First-principles data

compound; symmetry; case; theory; remark; result
Mg2Rh3Ga; P-3m1; -; r2SCAN meta-GGA; metallic, and in good metals electrons carry most of the heat; "bulk over shear modulus 1.90; longitudinal sound speed 5.66 km/s; transverse sound speed 3.15 km/s; mean sound speed 3.51 km/s; Debye temperature 432 K; minimum lattice thermal conductivity 1.1 W/(m K)"
copper aluminum ditelluride (CuAlTe2); Pm; pressurized to 0.5 GPa; r2SCAN+D3(BJ); -; lowest optical phonon at the zone centre (negative if imaginary) 19.72 cm⁻¹
Cu4Ni3Hf2; C2/m; -; r2SCAN meta-GGA; -; "nearest neighbours (Ni–Ni) 2.36 Å; nearest neighbours (Cu–Cu) 2.43 Å; nearest neighbours (Hf–Cu) 2.77 Å"
Zn2Mg3Sr2; C2/m; -; r2SCAN meta-GGA; -; energy of formation -0.15 eV/atom
SnCaNaK; F-43m; -; HSE06 hybrid DFT; -; "calculated least direct gap 1.48 eV; calculated band gap with spin-orbit coupling 0.99 eV; calculated least direct gap with spin-orbit coupling 1.38 eV"
Zn5Au2Pd2; P-1; -; r2SCAN meta-GGA; -; states at the Fermi level 0.26 per eV per atom
SnZnTi4N2; P-6m2; -; r2SCAN meta-GGA; -; "field gradient Vzz (Zn) -9.51 ×10²¹ V/m²; field gradient's asymmetry (Zn) 0.00; quadrupole coupling size (Zn) 28.1 MHz; highest NQR line (Zn) 8.42 MHz; field gradient Vzz (Sn) -26.6 ×10²¹ V/m²; field gradient's asymmetry (Sn) 0.00"
FeNi9Al2; P4/mmm; -; r2SCAN meta-GGA; -; "permittivity at 633 nm (ε1) -12; permittivity at 633 nm (ε2) 30"
Fe4Sr4O11; Pnnm; -; r2SCAN+U; -; "field gradient Vzz (Sr) 2.94 ×10²¹ V/m²; field gradient's asymmetry (Sr) 0.59; quadrupole coupling size (Sr) 21.7 MHz; highest NQR line (Sr) 3.51 MHz"
YSi/Si (111) stack, with Ge segregated at the interface; -; -; r2SCAN with HSE06 band edges; this method failed its lab check; "electron barrier 0.45 eV; hole barrier 0.67 eV"
ZnCuPtSr; R3m; -; HSE06 hybrid DFT; -; energy of formation -0.54 eV/atom
Au4Ba2Ge5; Fmmm; -; r2SCAN meta-GGA; -; states at the Fermi level 0.50 per eV per atom